According to r2SCAN meta-GGA, Ba2PtZn3Ga4 (P-4m2) has an optical dielectric constant (real part, 633 nm) of -8.2 and an Im(ε) at 633 nm of 17.
According to r2SCAN meta-GGA, monoclinic K₃Na₂OsO₆ (#12) has an average volume per atom of 14.3 Å³/atom.
According to HSE06, as a correction to r²SCAN+rVV10, the orthorhombic Ba₂YInSe₅(100) surface (#36) has a surface HSE06 ionization potential of 5.29 eV and an E_vac − E_C (HSE06) of 3.25 eV.
According to r2SCAN meta-GGA, tetragonal SrIr₄Zn₈ (#139) has an average volume of strontium atoms by Bader partitioning of 16.4 Å^3, an average volume of iridium atoms by Bader partitioning of 20.7 Å^3 and an average volume of zinc atoms by Bader partitioning of 13.5 Å^3.
At the HSE06 hybrid DFT level, a P dopant on a Ga site in Ga₂O₃ glass (site-to-site average) (remark: this method missed its lab check; a learned potential made the glass; only 1 of 6 sites gave a value) shows a vertical charge transition level above the VBM, charge +1 to 0 of 3.97 eV and an unrelaxed charge transition level, energy below E_CBM, +1 → 0 in the +1 geometry of -0.11 eV.
According to r2SCAN meta-GGA, hexagonal Hf₆CrBi₂ (#189) has a magnetization of 0.15 T and a spin polarization of the density of states at the Fermi level of 19 %.
According to r²SCAN+U, trigonal La₃Co₂ScO₉ (#164) has a pressure coefficient of the band gap dE_g/dP of 5.5 meV/GPa, a theoretical change in band gap per unit volumetric strain of -1.08 eV and a hydrostatic bulk modulus of 194 GPa.
At the r2SCAN meta-GGA level, orthorhombic CoZnSn (#62) shows a net magnetization of 0.00 μB/atom.
At the r²SCAN+rVV10 level, Ta(110)/BeAl₂O₄(101) (olivine structure) (remark: this method failed a lab check: a work of adhesion's change between two substrates) shows an interface separation energy of 2.06 J m⁻², an interfacial work of adhesion (bounded above by 2γ of the metal) of 2.06 J m⁻² and a contact angle of 106 °.
At the r2SCAN meta-GGA level, rhombohedral In₂Ga₂Al₃As₇ (#160) shows a directionally averaged hole effective mass (harmonic mean) of 0.193 m₀.
At the r²SCAN+D3(BJ) level, triclinic C₄₂H₂₄N₁₆Se₂ (#2) shows a B_0 of 13 GPa.
At the HSE06 hybrid DFT level, cubic SrCaFeGeO₆ (#216) (same cell size and shape as SrCaFeSnO₆) shows a DOS near E_F (about ±0.2 eV) of 0.194 states/eV per atom, a spin polarization around the Fermi energy of 42.12 % and a highest spin magnetic moment among all atomic sites of 3.889 Bohr magnetons.
At the r²SCAN+rVV10 with HSE06 band edges level, Cmcm InPO4(011) on I-42d ZnGeP2(100) shows a barrier height for holes going from InPO₄ to ZnGeP₂ of -2.89 eV and a barrier height for electrons going from ZnGeP₂ to InPO₄ of -0.23 eV.
According to WC, tetragonal AuCuIn₂Te₄ (#121) has a frequency of the lowest Γ-point optical mode (negative values denote imaginary frequencies) of 30.45 1/cm.
According to DFT (PBEsol), orthorhombic BeCd₄Se₃Te₂ (#44) (2 GPa) has a frequency of the lowest Γ-point optical mode (negative values denote imaginary frequencies) of 22.62 1/cm.
According to r²SCAN+rVV10 with HSE06 band edges, NaScO₂(0001) [R-3m] covered by MoS₂(0001) [P6₃/mmc] has a barrier height for holes going from MoS₂ to NaScO₂ of -0.384 eV and a barrier height for electrons going from NaScO₂ to MoS₂ of -4.72 eV.
According to r²SCAN+rVV10, P-4m2 HgCdTe2(100) [zincblende (110)] on I4/mmm Ca4Bi2O(001), fit 2 has a work of separation per unit area of 0.376 J m⁻², a shortest nearest-neighbor distance across the interface of 3.03 Å and an interface dipole potential of 0.679 eV.
At the r²SCAN+rVV10 level, Zn2IBr3 (Pmm2) shows an effective hole mass for density of states calculations of 2.4 m₀, a hole effective density of states (Nv) at 300 K of 9.5e+19 cm^-3 and an energy spacing of the two uppermost valence bands of 1.25 eV.
According to r2SCAN meta-GGA, rhombohedral NaCrSe₂ (#166) (temp. 600 K) has an a-axis lattice thermal conductivity of 4.1 W/mK, a κ_lat (b axis) of 4.1 W/mK and a phonon thermal conductivity parallel to c of 1.4 W/mK.
According to DFT (PBEsol), orthorhombic Sn₂CN₄ (#41) (under uniaxial strain of +2.4% in the [001] direction) has a theoretical E_g of 1.58 eV.
According to HSE06 hybrid DFT, HfGeO4 (P21212) has a theoretical E_g of 5.05 eV.
At the r2SCAN meta-GGA level, hexagonal YNi₂In (#194) shows an average volume per atom of 17.6 Å³/atom.
At the r²SCAN with HSE06 band edges level, YAs/ZnS(001) (remark: this method failed a lab check: a barrier's change between two contacts on one III–V crystal; this method failed a lab check: a barrier's change between two nitrides or other such compounds on Si or Ge) shows an electron barrier height of 0.631 eV and a hole barrier height of 2.73 eV.
At the r2SCAN meta-GGA level, G-La₂Si₂O₇ (#14) shows a total (electronic + ionic) dielectric constant of 13.3.
According to PET-MAD-S 1.6 (machine-learned potential), hexagonal ScPt₂Ga (#194) has a B_0 of 151 GPa.
At the HSE06 hybrid DFT level, C9H13NO6 (P21) shows a theoretical minimum direct energy gap of 7.04 eV and a theoretical electronic band gap E_g with SOC included of 7.04 eV.
According to HSE06 hybrid DFT, RbPuRuO6 (Imma) has a theoretical E_g of 1.55 eV.
At the HSE06 hybrid DFT level, the neutral Ge vacancy in hexagonal Ti₅Ge₃O (#193) (36 atoms per supercell) (remark: doubtful: the average over energy may be far from the value at the Fermi level itself, and can even change the other way) shows a DOS near E_F (about ±0.4 eV) of 0.437 states/eV per atom.
According to r²SCAN+rVV10, monoclinic Na₃LaU₂Se₆ (#12) has a site-resolved magnetic moment (La) of 0.06 Bohr magnetons and a site-resolved magnetic moment (U) of 2.65 Bohr magnetons.
At the r²SCAN+U level, NiMn2TiO6 (R-3) shows a B_0 of 189 GPa.
At the r²SCAN+U level, monoclinic NiSn(SO₄)₂ (#12) shows a magnetic transition temperature (MFA) of 9.1 K, a Curie-Weiss temperature θ_CW of -9.2 K, a magnon bandwidth of 2.4 meV and a max. magnon speed of 1.9 km/s.
At the r²SCAN+U level, tetragonal TlFeO₂ (#136) shows an average volume per atom of 21.6 Å³/atom.